Compound	Space group	Method	Result
orthorhombic Sr<sub>2</sub>Bi<sub>2</sub>O<sub>5</sub>	Pnma, #62	r2SCAN meta-GGA	rms displacement along one axis at 0 K (Sr) 0.041 Å; rms displacement along one axis at 0 K (Bi) 0.033 Å; rms displacement along one axis at 0 K (O) 0.064 Å
cubic Sr<sub>4</sub>Zn<sub>6</sub>F<sub>19</sub>	I23, #197	r2SCAN meta-GGA	rms displacement along one axis at 0 K (Sr) 0.043 Å; rms displacement along one axis at 0 K (Zn) 0.045 Å; rms displacement along one axis at 0 K (F) 0.066 Å
monoclinic ZnMnSi<sub>2</sub>O<sub>6</sub>	C2/c, #15	r2SCAN+U	rms displacement along one axis at 0 K (Zn) 0.043 Å; rms displacement along one axis at 0 K (Mn) 0.044 Å; rms displacement along one axis at 0 K (Si) 0.041 Å; rms displacement along one axis at 0 K (O) 0.057 Å
Ba3MnHf2O9	P-3m1	r2SCAN+U	rms displacement along one axis at 0 K (Ba) 0.034 Å; rms displacement along one axis at 0 K (Mn) 0.034 Å; rms displacement along one axis at 0 K (Hf) 0.026 Å; rms displacement along one axis at 0 K (O) 0.056 Å